DFT results

r²SCAN+U predicts that Fe2V4O13 (iron vanadium oxide) (P2/m, no. 10) has a unit cell volume (Z = 1) of 367.3 Å³.